PBEsol, harmonic gives BiNa₂K (Fm-3m, no. 225) (element: K) a ratio of upper to lower edge frequency of the lowest phonon band gap (PBEsol, 1 if no gap) of 1.09, a PBEsol zero-point energy of 18.5 meV atom⁻¹, a vibrational entropy at 298 K (PBEsol) of 185.6 J/(mol K), a harmonic Cv(298 K) from PBEsol of 97.6 J/(mol K), a mean vibration frequency ⟨ω⟩ of potassium atoms with the PBEsol functional of 94 cm⁻¹ and a DFT-PBEsol per-axis ⟨u²⟩^(1/2) of K at T = 298 K of 0.195 Å.
a learned potential, harmonic, on a structure that the potential relaxed and DFT didn't predicts that TaSrKO₄ (I4mm, no. 107) has an upper-to-lower edge frequency ratio of the lowest phonon band gap (machine-learning potential, 1 if no gap) of 1.15, a ZPE (MLIP) of 55.2 meV atom⁻¹ and a vibrational entropy at 298 K by a learned potential of 173.6 J/(mol K).
a learned potential, harmonic, at constant volume, on a structure that the potential relaxed and DFT didn't predicts that ZnCd₂K₃Sb₃ (P-62m, no. 189) has a harmonic phonon heat capacity at 298 K calculated with a machine-learned potential of 218.7 J/(mol K).
GGA-PBEsol gives CsCl-type AgY an average linear thermal expansion coefficient at room temperature of 13.06 ppm/°C, a mode-averaged Grüneisen parameter at room temperature of 1.645, a heat capacity Cp at room temperature of 50.86 J/(mol K) and a standard entropy at 298.15 K of 94.26 J/(mol K).